First-principles data

compound & symmetry & theory & density of states at the Fermi level [per eV per atom] \\
\hline
ZrTi2SnC & P4/mmm & DFT (r2SCAN) & 0.36 \\